First-principles data

cadmoselite (cadmium selenide)
functional: DD-RSH-CAM
calculated E_g (DD-RSH-CAM): 2.06 eV
lab value: band gap 1.7 eV (300 K)

Sb(0001) bonded to BaO-terminated BaTiO₃(001) (cubic perovskite structure)
functional: r²SCAN+rVV10
remark: this method failed a lab check: a work of adhesion's change between two substrates
interface separation energy: 0.38 J m-2
work of adhesion (lesser of the work of separation and twice the metal surface energy): 0.38 J m-2

indium ruthenium oxide (InRu₂O₆) (P3̄m1)
functional: r²SCAN
5s-projected electron count per In site in the occupied bands: 0.5
mean energy of the filled indium 5s states measured from the Fermi level: -6.47 eV
5p-projected electron count per In site in the occupied bands: 0.6
mean energy of the filled indium 5p states measured from the Fermi level: -5.46 eV
4d-projected electron count per Ru site in the occupied bands: 5.8
mean energy of the filled ruthenium 4d states measured from the Fermi level: -4.48 eV

Y₆CTe₃Se₂ (C2/m)
functional: r²SCAN+rVV10
average Bader volume of Y: 16.3 Å³
average Bader volume of C: 23.1 Å³
average Bader volume of Te: 38.9 Å³
average Bader volume of Se: 31.2 Å³

iron indium boride (Fe₂InB₂) (Cmmm)
functional: HSE
remark: not the ground state
minimum optical phonon frequency ω_min at the Γ point (imaginary modes negative): 108.7 cm-1

SrAu₂InAl intermetallic (I4̄m2)
functional: r²SCAN
5d-projected electron count per Au site in the occupied bands: 9.7
mean energy of the filled gold 5d states measured from the Fermi level: -5.01 eV
5s-projected electron count per In site in the occupied bands: 1.3
mean energy of the filled indium 5s states measured from the Fermi level: -5.80 eV
5p-projected electron count per In site in the occupied bands: 2.4
mean energy of the filled indium 5p states measured from the Fermi level: -3.28 eV

Y1.5Sc0.5O3 (Ia-3), random alloy
functional: r²SCAN
enthalpy of mixing: 23.7 meV per atom
symmetric Margules parameter W: 0.316 eV per shared site
ρ: 4.79 g/cc
volume expansion relative to Vegard's rule: 0.1 %

BaZnP₂O₇ (barium zinc pyrophosphate) (P1̄), electron transport
functional: r²SCAN + spin-orbit coupling
maximum S²σ/τ at 300 K: 3.1 ×10¹⁰ W/(m K² s)
maximum S²σ/τ at 600 K: 8.5 ×10¹⁰ W/(m K² s)
maximum S²σ/τ at 900 K: 15 ×10¹⁰ W/(m K² s)

Ni₂IrGa intermetallic (F4̄3m)
functional: r²SCAN
formation energy: -0.2 eV atom⁻¹

scandium palladium germanide (Sc₂PdGe) (Fm3̄m)
functional: r²SCAN
scandium 3d density of states at the Fermi energy per eV per scandium atom: 0.80
palladium 4d density of states at the Fermi energy per eV per palladium atom: 0.17
germanium 4s density of states at the Fermi energy per eV per germanium atom: 0.028
germanium 4p density of states at the Fermi energy per eV per germanium atom: 0.085

TiAuGa₂ intermetallic (Cmcm)
functional: r²SCAN
⟨ε_2^inter⟩ (800–2500 nm): 38

zinc blende ZnSe (F4̄3m), [111] axis strained uniaxially by -3%
functional: GGA-PBEsol
minimum optical phonon frequency ω_min at the Γ point (imaginary modes negative): 212.8 cm-1
κ_l,avg (300 K): 19.60 W/m·K
κ_L (⊥ c, 300 K): 19.08 W/m·K
lattice thermal conductivity κ_L along c at 300 K: 20.63 W/m·K
Tr(κ_L)/3 at 300 K with zero isotopic mass variance: 20.65 W/m·K
lab value: unstrained ZnSe (F-43m): thermal conductivity 18 W/(m K) (polycrystal, CVD); unstrained ZnSe (cubic, F-43m): thermal conductivity 18 W/(m K) (single crystal); unstrained ZnSe (sphalerite, F-43m): thermal conductivity 19 W/(m K)

Ti₂Co₂Sn intermetallic (Cmmm)
functional: r²SCAN
absolute value of the spin moment μ_S at the Ti site (SOC included): 0.18 Bohr magnetons
absolute value of the spin moment μ_S at the Co site (SOC included): 0.90 Bohr magnetons

MnSeF (P3m1)
functional: r²SCAN+rVV10
net magnetic moment μ: 1.3 Bohr magnetons per atom

Ba2CrNbO6 (Fm-3m)
functional: r²SCAN+U and HSE06
position of the strongest infrared absorption band: 303 cm-1
intensity of the strongest IR band: 10509 km/mol
sum of IR intensities: 14088 km/mol
max. polar LO freq.: 706 cm-1

CsSi(P₂O₇)F (P2₁), (100) face, O termination above F, O and Si
functional: r²SCAN
γ_surf: 0.6 J m-2

Ca3Pu2TaN6 (C2/m)
functional: r²SCAN
saturation magnetic polarisation J_s: 0.62 T
spin polarization at the Fermi level: 94 %

magnesium beryllium sulfide (Mg₃BeS₄) (R3m)
functional: r²SCAN
electronic contribution to the dielectric constant from r2SCAN: 4.97

Ag₂I₂Cl₅ (C2/m)
functional: r²SCAN+rVV10
visible light transmittance of a 10 nm film: 67 %
hyperbolic window width: 1.04 eV
⟨ε_2^inter⟩ (800–2500 nm): 1.3

Sr₂Au₃GaAl₄ intermetallic (P4̄m2)
functional: r²SCAN
remark: metallic, and in good metals electrons carry most of the heat
bulk-to-shear modulus ratio: 2.63
longitudinal elastic wave velocity (v_l): 4.00 km s⁻¹
transverse sound velocity: 2.01 km s⁻¹
mean sound velocity v_m: 2.25 km s⁻¹
Debye temperature (Θ_D): 243 K
amorphous limit of the lattice thermal conductivity: 0.58 W/m·K

Nb5VW4 (P4/mmm), (101) surface, 9.4 Å film
functional: GGA-PBEsol
WF: 3.9 eV

Zr₄SiN₂ (Cmcm)
functional: r²SCAN
r2SCAN square-wire resistivity ρ (w = 8 nm, T = 300 K, any SOC correction included): 56.5 μΩ cm
electron transport relaxation time τ_tr at 300 K (Drude model, r2SCAN, incl. any SOC correction): 8.7 fs
r2SCAN Ziman electron-phonon resistivity at 77 K, SOC-corrected where applicable: 7.38 μΩ cm
ω_p (r2SCAN + SOC correction, if any): 2.88 eV
temperature coefficient of the phonon-limited resistivity at 300 K: 0.407 % per K
resistivity anisotropy ρ_max/ρ_min (r2SCAN, with any spin-orbit correction): 2.80

Sr5Bi3H (I4/mcm)
functional: r²SCAN+rVV10 shifted to the HSE06 gap
RI (long-wavelength limit): 3.16
ε_∞: 9.99
index of refraction at 589 nm: 3.86
long-wavelength birefringence: 0.063
Δn(589 nm): 0.346
lowest photon energy with direct absorption coefficient α_dir ≥ 1 μm⁻¹: 1.41 eV

La2Pd4Ge3As (P4mm), neutral La vacancy (next to 4 As, 4 Ge and 8 Pd), 30-atom cell, from the pure elements
functional: SevenNet-0 (machine-learned potential)
E_f: 3.8 eV

TaNiAs (Pnma), electrons
functional: r²SCAN + spin-orbit coupling
remark: The undoped crystal's own electrons and holes change the coefficient by 10 μV/K or more up to 10²⁰ per cm³ at 300 K, up to 10²¹ at 600 K and up to 10²¹ at 900 K, and the second set's often at heavier doping and lower temperature too. Those values, of which some even have their sign reversed, hang on the overlap, and on giving electrons and holes the same relaxation time. r2SCAN can close a real gap. HSE06 gives these bands no gap
maximum S²σ/τ at 300 K: 20 ×10¹⁰ W/(m K² s)
maximum S²σ/τ at 600 K: 36 ×10¹⁰ W/(m K² s)
maximum S²σ/τ at 900 K: 22 ×10¹⁰ W/(m K² s)

YNiGa₄ intermetallic (Cmcm)
functional: r²SCAN
a-axis resistivity at 300 K: 16 μΩ cm
b-axis resistivity at 300 K: 36 μΩ cm
ρ_c(300 K): 21 μΩ cm

lead scandium ruthenium oxide (PbSc₂RuO₆) (R3), (0001) in-plane biaxial strain of +1%
functional: r²SCAN
minimum optical phonon frequency ω_min at the Γ point (imaginary modes negative): -416.4 cm-1

stannite copper cadmium germanium selenide, for T = 300 K
functional: r²SCAN
phononic part of the thermal conductivity: 4.0 W/m·K
isotope-pure lattice thermal conductivity (LTC): 4.0 W/m·K
phonon thermal conductivity for a grain size of 100 nm: 1.9 W/m·K
lattice thermal diffusivity (D_lat): 2.3 mm²/s
volumetric heat capacity at constant volume: 1.71 MJ/(m³ K)
anharmonic phonon line width in % of frequency (heat-capacity-weighted average): 4.0

ZnIn₄P₄S (R3m), for T = 600 K
functional: r²SCAN+rVV10
median mean free path of heat carriers: 76 nm
median heat-carrier speed: 2.4 km s⁻¹
τ_median of heat-conducting phonons: 29 ps

pyrite-type NiAs2 (Pa-3)
functional: r²SCAN
density of states at the Fermi level: 0.22 per eV per atom

TlBC4N4 (C2/c)
functional: r²SCAN
calculated width of the largest electronic gap close to E_F: 5.374 eV
calculated energy of the lowest unoccupied state relative to the highest occupied state: 5.374 eV

BaCa₂Zn intermetallic (P4mm)
functional: r²SCAN
unscreened intraband plasma energy: 2.96 eV
minimum unscreened plasma energy over polarizations: 2.33 eV
lowest-energy plasmon: 8.51 eV
−ε′/ε″ (633 nm): 1.1
α_s (opaque sample): 36 %
visible light transmittance of a 10 nm film: 51 %